Simulation summary

| compound | symmetry | functional | result |
|---|---|---|---|
| LiBr·H2O | Pmma | r2SCAN + SOC | energy separation of the spin-split valence bands 0.00 meV; spin-splitting parameter α of the valence band 0.00 eV Å; spin splitting of the conduction band 0.00 meV; spin-splitting parameter α of the conduction band 0.00 eV Å |
| ordered In$_{0.5}$Al$_{0.5}$N | I$\bar{4}$2d, tetragonal | r2SCAN + SOC | energy separation of the spin-split valence bands 0.00 meV; spin splitting of the conduction band 0.00 meV |
| C$_{14}$H$_{14}$O$_4$ | P2$_1$, monoclinic | r2SCAN + SOC | energy separation of the spin-split valence bands 0.00 meV; spin splitting of the conduction band 0.00 meV |
| NaLi$_2$LaCl$_6$ | R3, rhombohedral | r2SCAN + SOC | energy separation of the spin-split valence bands 10 meV; spin-splitting parameter α of the valence band 0.10 eV Å; spin splitting of the conduction band 10 meV |
| Na$_2$Sr(CO$_3$)$_2$ | R$\bar{3}$, rhombohedral | r2SCAN + SOC | energy separation of the spin-split valence bands 0.00 meV; spin-splitting parameter α of the valence band 0.00 eV Å; spin splitting of the conduction band 0.00 meV; spin-splitting parameter α of the conduction band 0.00 eV Å |
| C$_{20}$H$_{30}$N$_4$O$_{10}$ | P$\bar{1}$, triclinic | r2SCAN + SOC | energy separation of the spin-split valence bands 0.00 meV; spin-splitting parameter α of the valence band 0.00 eV Å; spin splitting of the conduction band 0.00 meV; spin-splitting parameter α of the conduction band 0.00 eV Å |
| CaAg2F8 | C2/c | r2SCAN + SOC | energy separation of the spin-split valence bands 0.00 meV; spin-splitting parameter α of the valence band 0.00 eV Å; spin splitting of the conduction band 0.00 meV; spin-splitting parameter α of the conduction band 0.00 eV Å |
| BaCuSF | P4/nmm, tetragonal | r2SCAN + SOC | energy separation of the spin-split valence bands 0.00 meV; spin-splitting parameter α of the valence band 0.00 eV Å; spin splitting of the conduction band 0.00 meV; spin-splitting parameter α of the conduction band 0.00 eV Å |